Ce$_{6}$O$_{5}$N [C2/m] | r²SCAN | magnetic moment: 0.00 Bohr magnetons per atom
CsGdCdS3 [Cmcm] | r2SCAN+rVV10 | magnetic moment: 0.00 Bohr magnetons per atom
EuNi$_{2}$ [Fd$\bar{3}$m] | r²SCAN | magnetic moment: 2.24 Bohr magnetons per atom
CuO [P42/mmc] | r²SCAN | magnetic moment: 0.00 Bohr magnetons per atom
Y$_{2}$Mn$_{4}$Co$_{3}$C$_{3}$ [C2/c] | r²SCAN | magnetic moment: 0.00 Bohr magnetons per atom
rock-salt strontium telluride | r2SCAN+rVV10 | magnetic moment: 0.00 Bohr magnetons per atom
CaC2-type ytterbium dicarbide | r²SCAN | magnetic moment: 0.08 Bohr magnetons per atom
Ta2MoC3 [P63/mmc] | r²SCAN | magnetic moment: 0.00 Bohr magnetons per atom